beta-CoAl by LDA → cell volume (2 atoms) 21.67 Å³
Be2 Cd2 Se1 Te3 in No. 38 by PBEsol → unit cell volume 418.9 Å³, number of formula units Z 2, volume per atom 26.18 Å³
BN in F-43m by PET-OMat-S+D3(BJ) (machine-learned potential) → conventional cell volume (8 atoms) 46.80 Å³
Au2 Cu1 Sn4 in No. 12 by MACE-MPA-0 (machine-learned potential) → volume of the conventional unit cell 327.6 Å³, number of atoms in the cell 14
Cu2MgRe2Cl12 in P2 by r2SCAN+rVV10 → cell volume V 385.4 Å³, number of formula units Z 1, volume per atom 22.67 Å³
Ag4 Co1 Cu3 in No. 6 by EAM (force field) → unit cell volume 117.9 Å³, number of formula units Z 1, volume per atom 14.74 Å³
Mg1 Te2 Zn1 in No. 115 by PET-OMAD-S (machine-learned potential) → volume of the conventional unit cell 122.4 Å³, number of formula units Z 1
Mo3ReS8 in Imm2 by r2SCAN+D3(BJ) → unit cell volume 427.6 Å³, number of formula units Z 2, volume per atom 17.82 Å³
Fe1 Ga7 N1 in No. 107 by PBEsol → volume of the unit cell 277.9 Å³, number of formula units Z 2, volume per atom 15.44 Å³
ThAu2 in P6/mmm by r2SCAN → cell volume V (3 atoms) 68.19 Å³, volume per atom 22.73 Å³
scheelite-type LuVO4 in No. 88 by PBEsol → unit cell volume 269.2 Å³, number of formula units Z 4, volume per atom 11.21 Å³
rock-salt NbC by PBE → volume of the conventional unit cell (Z = 4) 90.09 Å³
As1 Ge1 Ru2 Sr1 in No. 107 by PBEsol (remark: doubtful: it relaxed to a cell whose proportions differ from the given one's by over 8%) → unit cell volume 186.5 Å³, number of atoms in the cell 10, volume per atom 18.65 Å³
N2 Nb1 Ta1 in No. 25 by r2SCAN+SOC → unit-cell volume 86.54 Å³, number of formula units Z 2, volume per atom 10.82 Å³
H1 Na1 Te1 in No. 11 by PET-OMat-S (machine-learned potential) → unit cell volume (6 atoms) 147.5 Å³
Hf1 O12 V4 in No. 148 by r2SCAN → volume of the unit cell (hexagonal axes, Z = 6) 1652 Å³
Cd1 Hg1 S1 Se1 in No. 160 by HSE06+D3 → cell volume (hexagonal axes) 315.5 Å³, number of formula units Z 3, volume per atom 26.29 Å³
Se4 Te1 V1 in No. 12 by r2SCAN+rVV10 → conventional cell volume (12 atoms) 291.8 Å³
Ge4 Ni3 Rh1 Sr2 in No. 115 by r2SCAN → cell volume (10 atoms) 175.5 Å³
Na3CdF6 in R-3 by r2SCAN → volume of the conventional unit cell (hexagonal axes) 872.4 Å³, number of formula units Z 6
Co1 Mn4 O8 V1 in No. 2 by PBE+U → cell volume (28 atoms) 330.7 Å³
Cu2 Pt3 in No. 83 by r2SCAN → conventional cell volume 139.1 Å³, number of atoms in the cell 10, volume per atom 13.91 Å³
HfZrCl8 in C2 by r2SCAN+rVV10 → unit cell volume (20 atoms) 508.2 Å³, volume per atom 25.41 Å³
N1 O2 Sr1 Ta1 in No. 108 by TPSSh → volume of the unit cell 264.3 Å³, number of formula units Z 4, volume per atom 13.22 Å³
O3 Pt1 Sr1 in No. 74 by r2SCAN → unit cell volume 250.3 Å³, number of atoms in the cell 20
Cr1 Ge2 Zn2 in No. 44 by PET-OMat-S (machine-learned potential) → conventional cell volume (Z = 2) 180.3 Å³
RhPt3 in Pmmm by r2SCAN → cell volume (Z = 1) 59.96 Å³, volume per atom 14.99 Å³
Hf2 S3 in No. 166 by LDA → conventional cell volume (hexagonal axes, 15 atoms) 284.4 Å³
N5 Ta1 Y2 Zn2 in No. 8 by r2SCAN → cell volume V 1598 Å³, number of atoms in the cell 120
Al4 Ni1 Pt2 in No. 166 by HSE06 → volume of the conventional unit cell (hexagonal axes, 21 atoms) 309.8 Å³, volume per atom 14.75 Å³
S1 Sb4 Se4 Te1 in No. 10 by MACE-MPA-0+D3(BJ) (machine-learned potential) → unit cell volume 265.9 Å³, number of formula units Z 1, volume per atom 26.59 Å³
Fr5AuBr4 in I4/mmm by HSE06 → volume of the conventional unit cell 1057 Å³, number of atoms in the cell 20